{"compound": "ordered Na0.25Li0.75AuBr2", "space_group": "R-3m", "system": "+1.2% biaxial strain in the (0001) plane", "method": "PET-MAD-S 1.6 (machine-learned potential)", "E_strained − E_unstrained [meV/atom]": 0.553, "mean biaxial stress (tension positive) [GPa]": 0.259}
{"compound": "Mg4Pd5In", "space_group": "P4/mmm", "method": "r2SCAN meta-GGA", "remark": "metallic, and in good metals electrons carry most of the heat", "ratio of bulk modulus to shear modulus": 4.66, "v_l [km/s]": 4.25, "transverse speed of sound [km/s]": 1.74, "mean sound speed [km/s]": 1.97, "Debye temperature (Θ_D) [K]": 232, "κ_min [W/m-K]": 0.68}